Calculated properties

compound & space group & system & theory & remark & result \\
\hline
RbZnP & P-6m2 & - & PBEsol & - & lowest optical phonon at the zone centre (negative if imaginary) 79.13 cm⁻¹; mean lattice thermal conductivity at 300 K 4.568 W/(m K); lattice thermal conductivity across the c axis at 300 K 5.881 W/(m K); lattice thermal conductivity along the c axis at 300 K 1.942 W/(m K); mean lattice thermal conductivity at 300 K with a single isotope of each element 4.782 W/(m K) \\
CaLa$_4$Sb$_5$ & Immm, #71 & - & r2SCAN+rVV10 & - & mean interband ε2 from 800 to 2500 nm 11 \\
Y2MgF8 & C2/m & - & r2SCAN & - & elastic constant (C11) 206 GPa; elastic constant (C12) 25.5 GPa; elastic constant (C13) 83.0 GPa; elastic constant (C22) 223 GPa; elastic constant (C23) 55.1 GPa; elastic constant (C33) 122 GPa \\
LaY3Ag4 & P4/mmm & - & r2SCAN & - & field gradient Vzz (La) -0.26 ×10²¹ V/m²; field gradient's asymmetry (La) 0.00; quadrupole coupling size (La) 1.32 MHz; highest NQR line (La) 0.282 MHz; field gradient Vzz (Ag) 2.46 ×10²¹ V/m²; field gradient's asymmetry (Ag) 0.81 \\
InGeTe$_3$ & R-3, #148 & conduction electrons & r2SCAN + spin-orbit coupling & The undoped crystal's own electrons and holes change the coefficient by 10 μV/K or more up to 10¹⁹ per cm³ at 900 K, and the second set's often at heavier doping and lower temperature too. Those values hang on the gap, and on giving electrons and holes the same relaxation time. r2SCAN usually makes a gap too narrow. HSE06 gives these bands a gap of 0.95 eV & highest power factor over relaxation time (300 K) 16 ×10¹⁰ W/(m K² s); highest power factor over relaxation time (600 K) 34 ×10¹⁰ W/(m K² s); highest power factor over relaxation time (900 K) 44 ×10¹⁰ W/(m K² s) \\
V$_3$Ir$_2$Pt & P4/mmm, #123 & - & r2SCAN & - & bulk modulus 266 GPa \\
TiAl3-type Pd$_3$Tl & - & - & r2SCAN & - & mean interband ε2 from 800 to 2500 nm 24 \\
platinum(001)/palladium silicide (11−21) stack & - & - & r2SCAN+rVV10 & - & spacing 1.45 Å \\
Ti4Nb5In2 & C2/m & - & r2SCAN & - & bulk modulus 134 GPa \\
MnAlSi$_2$ & P2$_1$/m, #11 & - & r2SCAN & - & energy of formation -0.07 eV/atom \\
CaMgF4 & Cmc21 & - & r2SCAN & - & nearest neighbours (Mg–F) 1.92 Å; nearest neighbours (Ca–F) 2.29 Å \\
AlGaAs$_2$(110) with a NiBi$_2$ overlayer & - & - & r2SCAN & - & interface energy 0.67 J/m² \\
Nb$_4$W$_5$ & I4/mmm, #139 & - & r2SCAN & - & bulk modulus 252 GPa \\
NiMnSe$_4$ & P2/m, #10 & - & r2SCAN+rVV10 & - & theoretical layer band gap 0.00 eV \\
Na$_4$ZnP$_2$ & R-3m, #166 & - & r2SCAN+rVV10 & - & distance to the next valence band 0.00 eV \\
W$_2$FePt & I4/mmm, #139 & - & r2SCAN & - & absorption of a small sphere in water (400 to 700 nm) 11 μm²/μm³; absorption of a small sphere in water (700 to 1350 nm) 3.1 μm²/μm³ \\